Calculated properties

When Sc$_{3}$MgZr$_{2}$ [P4/mmm, no. 123] is calculated with DFT (r2SCAN), the average QTAIM charge of Sc is 1.00 e, the average QTAIM charge of Mg is -0.56 e and the average QTAIM charge of Zr is -1.22 e. When SrSn$_{3}$O$_{4}$ [P-62c, no. 190] is calculated with DFT (r2SCAN), the avg. Bader vol. (Sr) is 18.0 Å^3, the avg. Bader vol. (Sn) is 23.5 Å^3 and the avg. Bader vol. (O) is 14.2 Å^3.